{"compound": "Mg2Cd8Be10Se15S5", "space_group": "Pc", "method": "r2SCAN+rVV10", "total spin moment per formula unit [μB]": 0.00}
{"compound": "HoRhIrSi2", "space_group": "P4/nmm", "method": "r2SCAN meta-GGA", "remark": "4f moments left out", "total magnetic moment [μB per formula unit]": 0.00}
{"compound": "AlI2Br", "space_group": "C2/m", "method": "r2SCAN+rVV10", "total spin moment [μB/formula unit]": 0.00}
{"compound": "LuRu5", "space_group": "P6/mmm", "method": "LDA (VWN)", "net magnetic moment [μB/formula unit]": 0.00}
{"compound": "AgICl4", "space_group": "I4/mcm", "method": "r2SCAN+D4", "net magnetic moment [μB/formula unit]": 0.00}
{"compound": "SnTaSe2", "space_group": "P-6m2", "method": "r2SCAN+rVV10", "net moment per formula unit [μB]": 0.00}
{"compound": "Sn2O4Se", "space_group": "P21", "method": "r2SCAN+rVV10", "net moment [μB/formula unit]": 0.00}
{"compound": "CsAuP", "space_group": "C2/m", "method": "r2SCAN+rVV10", "magnetic moment [μB/formula unit]": 0.00}
{"compound": "Fe4C2AsSe", "space_group": "P-6m2", "method": "PBEsol+SOC", "remark": "another spin order may be lower", "total magnetization per formula unit [Bohr magnetons]": 4.17}
{"compound": "L10 CuNi", "space_group": "P4/mmm", "method": "r2SCAN meta-GGA", "remark": "doubtful", "magnetic moment [μB per formula unit]": 0.36}
{"compound": "Na2ZnSn2S6", "space_group": "Fdd2", "method": "r2SCAN+rVV10", "total spin moment per formula unit [μB]": 0.00}
{"compound": "thiospinel iron chromium sulfide", "method": "DFT (PBEsol)", "remark": "not the ground state", "total moment μ_tot [μB per formula unit]": 9.76}
{"compound": "HfNb4Si2Sb", "space_group": "I4/mcm", "method": "r2SCAN meta-GGA", "net magnetic moment [μB per formula unit]": 0.00}
{"compound": "BaCaRh2O8", "space_group": "C2", "method": "SOGGA", "remark": "another spin order may be lower", "net magnetic moment [μB/formula unit]": 2.00}
{"compound": "SrGdAu2Ga2", "space_group": "P-3m1", "method": "r2SCAN meta-GGA", "remark": "another spin order may be lower", "total spin moment [μB per formula unit]": 7.29}
{"compound": "dimolybdenum phosphide (Mo2P)", "space_group": "P21/m", "method": "r2SCAN meta-GGA", "net magnetic moment [μB per formula unit]": 0.00}